DFT results

CdCl2-type CdBr2 [R-3m] by r2SCAN+rVV10 -> ΔEf -1.05 eV per atom; vs experiment: formation enthalpy -314 kJ/mol (298 K)
monoclinic In3Sc2YTe4S2 [No. 5] by HSE06 hybrid DFT -> ΔEf -1.20 eV per atom
orthorhombic dysprosium sesquisulfide [No. 62] by r2SCANh -> ΔEf -2.44 eV per atom
monoclinic VPaRbO5 [No. 15] by r2SCAN meta-GGA -> ΔEf -3.04 eV per atom
CdGa2HfO6 [P-3m1] by DFT-LDA (remark: doubtful: it includes the strain energy of another functional's geometry) -> ΔEf -2.37 eV per atom
ZnCd3S2Se2 [Cm] by GGA-PBEsol -> ΔEf -0.62 eV per atom
In3P2Sb [P-4m2] by GGA-PBEsol -> ΔEf -0.13 eV per atom
monoclinic AlGaIn2As3P [No. 8] by vdW-DF -> ΔEf -0.37 eV per atom
orthorhombic Cd3GeS3Te [No. 38] by HSE06 hybrid DFT (remark: doubtful: it includes the strain energy of another functional's geometry) -> ΔEf -0.48 eV per atom
rhombohedral ordered ZnS0.8Se0.2 [No. 160] by PBEsol+D3 -> ΔEf -0.79 eV per atom
monoclinic BiTm2Cs3Te6 [No. 12] by r2SCAN+rVV10 -> ΔEf -1.33 eV per atom
CsLa2CuS4 [Cmcm] by r2SCAN+rVV10 -> ΔEf -1.97 eV per atom
orthorhombic AgYTeS [No. 35] by PET-OMat-S (machine-learned potential) -> ΔEf -1.11 eV per atom
trigonal AlLiP2Se6 [No. 163] by r2SCAN meta-GGA -> ΔEf -0.60 eV per atom
hexagonal InRhDy [No. 189] by r2SCAN meta-GGA -> ΔEf -0.86 eV per atom
orthorhombic AmAuCsSe3 [No. 63] by r2SCAN+rVV10 -> ΔEf -1.20 eV per atom